Simulation summary

crystal & symmetry & case & measured & theory & remark & result \\
\hline
NdSb & P4/mmm & 121Sb Mössbauer spectrum & - & r2SCAN+rVV10 & - & isomer shift (IS) at the Sb site relative to InSb 0.19 mm/s; Sb quadrupole coupling constant -12.18 mm/s; antimony electric field gradient (Vzz) 27.8 ×10²¹ V/m²; asymmetry parameter of the electric field gradient at Sb 0.00 \\
CoTcO5 & C2/c, #15 & - & - & r2SCAN+U & - & effective electron mass at 6° to the c direction 1.1 m_e; effective electron mass in the b direction 1.4 m_e; effective mass of electrons at an angle of 6° to the normal of the (100) plane 2.6 m_e \\
MgZnO2 & C2/m & +3% biaxial strain in the (001) plane & - & PET-MAD-S 1.6 (machine-learned potential) & - & mean atomic volume 9.9 Å³/atom \\
InAsS3 & Pnma, #62 & - & - & r2SCAN+rVV10 and r2SCAN & - & conduction-band Fröhlich electron–phonon coupling constant 1.26; Eb (electron polaron) 34 meV; polaron mass for electrons 0.56 m_e; average LO phonon energy 28 meV \\
Ba2Pd6P3 & P-62m, #189 & - & - & DFT (r2SCAN) & - & wavelength of the reflectance dip 580 nm; R_min at the reflectivity dip 43 % \\
Cu3In & I4/mmm, #139 & - & - & vdW-DF3-opt1 & - & ΔHf 0.03 eV atom⁻¹ \\
Mg3Pt4In & I4/mmm & - & - & DFT (r2SCAN) & - & nearest-neighbour bond length d(Mg–Pt) 2.74 Å; nearest-neighbour bond length d(Pt–In) 2.80 Å \\
Y2AuAl6Ge4 & R-3m, #166 & - & - & DFT (r2SCAN) & - & ΔHf -0.50 eV atom⁻¹ \\
CaGa2I8 & C2/m, #12 & - & - & r2SCAN shifted to the HSE06 gap with spin–orbit coupling & - & refractive index along the b axis at 589 nm 2.05; n at 589 nm along the indicatrix axis 6° from the crystallographic c axis 2.10; principal refractive index at 589 nm (axis close to the bc-plane normal) 2.12 \\
C10H10Br4N2Pt & C2/m & on the lattice of C10H10Cl4N2Pt & - & optB88-vdW & - & calculated bandgap energy 0.67 eV \\
K2ZrGe2O6 & C2/m, #12 & - & - & DFT (r2SCAN) & - & number of electrons in occupied 3p states per K atom 6.0; K 3p-band center vs. VBM (occupied states) -12.44 eV; number of electrons in occupied 4d states per Zr atom 1.8; Zr 4d-band center vs. VBM (occupied states) -3.69 eV; number of electrons in occupied 4s states per Ge atom 0.7; Ge 4s-band center vs. VBM (occupied states) -7.28 eV \\
CdSiAsP & I212121, #24 & free carriers (electrons) & - & HSE06 with spin–orbit coupling & - & largest ratio of power factor to scattering time at room temperature 8.6 ×10¹⁰ W/(m K² s); largest ratio of power factor to scattering time at 600 K 31 ×10¹⁰ W/(m K² s); largest ratio of power factor to scattering time at 900 K 61 ×10¹⁰ W/(m K² s) \\
MgTi2O2(PO4)2 & P21/c, #14 & substitutional Cl impurity at the O site, crystallographic site 4e at (0.23, 0.16, 1.0), synthesis conditions most favoring the defect & - & r2SCAN with HSE06 band edges & further charges may be stable & defect formation energy at mid-gap -0.45 eV \\
weberite-type Na2Te2O7 & - & free holes & - & HSE06 with spin–orbit coupling & - & thermopower at room temperature for a doping level of 1e+18 cm⁻³ 748 uV/K; thermopower at room temperature for a doping level of 1e+19 cm⁻³ 550 uV/K; thermopower at room temperature for a doping level of 1e+20 cm⁻³ 351 uV/K; thermopower at room temperature for a doping level of 1e+21 cm⁻³ 150 uV/K \\
Mo2RuRh3Si2 & I4mm, #107 & [110] axis strained uniaxially by -1.6% & - & DFT (r2SCAN) & - & density of states within about 0.2 eV of the Fermi energy 0.432 states/eV per atom; strain energy per atom 5.076 meV per atom; uniaxial stress (+ tensile, − compressive) -7.848 GPa \\
GaAl2As3 & Cc, #9 & - & - & DFT (r2SCAN) & - & elastic constant C46 -12.8 GPa \\
Y4CuSe3 & I4/mmm, #139 & - & - & DFT (r2SCAN) & - & imaginary dielectric function ε2 (interband only) at 3 eV 6.9; imaginary dielectric function ε2 (interband only) at 5 eV 5.4 \\
K3ReClF6 & P4/mbm, #127 & - & - & DFT (r2SCAN) & - & Curie–Weiss temperature -1.3 K \\
VCrGa & I4mm, #107 & - & - & DFT (r2SCAN) & - & vanadium electric field gradient (Vzz) -2.26 ×10²¹ V/m²; asymmetry parameter of the electric field gradient at V 0.00; V quadrupolar coupling magnitude 2.84 MHz; highest zero-field quadrupole resonance frequency of the V nuclei 0.608 MHz; chromium electric field gradient (Vzz) -4.05 ×10²¹ V/m²; asymmetry parameter of the electric field gradient at Cr 0.00 \\
Cd2P2Se6 & R-3, #148 & - & - & r2SCAN+rVV10 & - & Cd-projected mean phonon frequency 84 cm^-1; P-projected mean phonon frequency 374 cm^-1; Se-projected mean phonon frequency 139 cm^-1 \\
CsTlV2O6 & C2/c, #15 & - & - & DFT (r2SCAN) & - & convex hull distance ΔE_hull 6 meV per atom; E_coh per atom 5.24 eV atom⁻¹; crystallographic density Dx 4.64 g/cm³; energy of formation including the spin-orbit interaction -2.308 eV atom⁻¹ \\
Cu2Cd3Br8 & C2/m, #12 & - & - & r2SCAN+rVV10 shifted to the HSE06 gap & - & energy at which direct absorption first reaches 1 per micrometre 3.18 eV; calculated absorption onset energy minus bandgap 0.28 eV; energy at which direct absorption first reaches 10 per micrometre 4.39 eV; optical absorption coefficient for vertical transitions at a wavelength of 589 nm 0.00 per μm; ideal solar cell efficiency for a 0.5 μm thick absorber with direct absorption only 2.7 % \\
SiO2(100) (P41212)/AlInP2(100) (P-4m2) [zincblende (110)] interface & - & - & - & r2SCAN+rVV10 & - & shortest interatomic distance across the interface 1.67 Å \\
ZnPt(CN)4 & P42/mcm, #132 & - & - & r2SCAN shifted to the HSE06 gap & - & long-wavelength refractive index 1.70; high-frequency relative permittivity 2.88; real refractive index (589 nm) 1.73; long-wavelength birefringence 0.137; birefringence at a wavelength of 589 nm 0.146; Abbe no. 31 \\
Y3Al5O12 garnet & - & - & static permittivity = 10.6 (garnet, single crystal, microwave frequency) & DFT (r2SCAN) & - & low-frequency dielectric constant 11.1 \\
W3Ir & Pm-3n, #223 & - & - & LAK & - & ΔHf -0.01 eV atom⁻¹ \\
BaNi2Si2(110) surface & Cmcm, #63 & 2 Si termination above BaNi2 & - & DFT (r2SCAN) & - & outward shift δz of outer Si atoms with respect to mid-slab -0.01 Å \\
TaCo2Ir & I-4m2, #119 & - & - & DFT (r2SCAN) & - & total magnetic moment per atom 0.66 μ_B/atom \\
TiS & P-6m2, #187 & (11-20) in-plane biaxial strain of +1.6% & - & PET-OMAD-S (machine-learned potential) & - & strain energy per atom 7.193 meV per atom; mean in-plane stress (negative in compression) 4.982 GPa \\
Cs5NaAs2 & P63/mmc & - & - & r2SCAN+rVV10 shifted to the HSE06 gap & - & refractive index for 589 nm light polarised normal to the c axis 2.73; index of refraction along c at a wavelength of 589 nm 2.71 \\
PbS & P4/ncc & - & PbS (Fm-3m): hole mass = 0.1 m_e & r2SCAN, without spin-orbit coupling, averaged at 300 K, over all directions & - & average hole effective mass 0.41 m_e \\
phase II CsNO3 & - & - & - & DFT (r2SCAN) & - & mass-specific isochoric heat capacity at 298 K 0.435 kJ/(kg K) \\